First-principles data

## Im-3m Nb(100) on Fm-3m CaO(100)
r²SCAN+rVV10 with HSE06 band edges results
remark: this method failed a lab check: a barrier's change between two metals on one substrate
n-type SBH: 0.733 eV
p-type SBH: 4.58 eV

## AuGa2 on CdSe(000-1)
r²SCAN with HSE06 band edges results
remark: this method failed a lab check: a barrier's change between two contacts on one III–V crystal; this method failed a lab check: a barrier's change between two nitrides or other such compounds on Si or Ge
n-type SBH: -0.314 eV
p-type SBH: 1.73 eV

## RhO₂ in contact with AlGaN₂ (0001̄)
r²SCAN with HSE06 band edges results
remark: this method failed its lab check
n-type SBH: 4.04 eV
p-type SBH: 0.14 eV

## Fm-3m PtSn2(111) on R-3m SmSI(0001)
r²SCAN+rVV10 with HSE06 band edges results
remark: this method failed a lab check: a barrier's change between two metals on one substrate; 4f levels left out
n-type SBH: 0.70 eV
p-type SBH: 2.48 eV

## MnPd (110) (P4/mmm) on top of SrGd₂O₄ (100) (Pnma)
r²SCAN+rVV10 with HSE06 band edges results
remark: this method failed a lab check: a barrier's change between two metals on one substrate; 4f levels left out
n-type SBH: 2.47 eV
p-type SBH: 2.62 eV

## S_Si at the A-type CoSi₂/Si(111) interface, 1.95×10¹⁴ per cm²
HSE06 results
remark: a nearly equal site gives another shift; a lone dopant may differ; an idealized interface; the same calculation in r2SCAN failed its lab check
electron Schottky barrier height: 0.57 eV
p-type Schottky barrier height: 0.59 eV

## WC (101̄0) (P6̄m2) on top of Cu₂SiS₃ (010) (Cc)
r²SCAN+rVV10 with HSE06 band edges results
remark: this method failed a lab check: a barrier's change between two metals on one substrate
n-type SBH: 1.40 eV
p-type SBH: 1.10 eV

## Ti₃Ir in contact with AlN (101̄0)
r²SCAN with HSE06 band edges results
remark: this method failed its lab check
n-type SBH: 2.82 eV
p-type SBH: 2.78 eV

## Nb₅Si₃ (100) (I4/mcm) on top of In₂O₃ (100) (Ia3̄)
r²SCAN+rVV10 with HSE06 band edges results
remark: this method failed a lab check: a barrier's change between two metals on one substrate
n-type SBH: -0.29 eV
p-type SBH: 2.89 eV

## Ti3Pt5 on ZnTe(001)
r²SCAN with HSE06 band edges results
remark: this method failed its lab check
n-type SBH: 1.34 eV
p-type SBH: 0.62 eV

## VH₂ in contact with InP (100)
r²SCAN with HSE06 band edges results
remark: this method failed its lab check
n-type SBH: 0.21 eV
p-type SBH: 1.12 eV

## Zr (0001) in contact with LaOBr (001) (matlockite structure)
r²SCAN+rVV10 with HSE06 band edges results
n-type SBH: 0.98 eV

## Re in contact with CdZnTe₂ (110)
r²SCAN with HSE06 band edges results
remark: this method failed a lab check: a barrier's change between two contacts on one III–V crystal; this method failed a lab check: a barrier's change between two nitrides or other such compounds on Si or Ge
n-type SBH: 0.78 eV
p-type SBH: 0.69 eV

## a-Ba₂Nd₂O₅ on 4H-SiC
r²SCAN with hybrid band edges results
remark: a learned potential made the glass; this method failed a lab check: barrier for electrons; 4f levels left out
conduction-band edge of the insulator above that of the semiconductor: -0.158 eV

## HfSi in contact with GaAs (110)
r²SCAN with HSE06 band edges results
remark: this method failed a lab check: a barrier's change between two contacts on one III–V crystal; this method failed a lab check: a barrier's change between two nitrides or other such compounds on Si or Ge
n-type SBH: 0.36 eV
p-type SBH: 0.87 eV

## SrSi in contact with β-Ga₂O₃ (100)
r²SCAN with HSE06 band edges results
remark: this method failed its lab check
n-type SBH: -0.09 eV
p-type SBH: 4.28 eV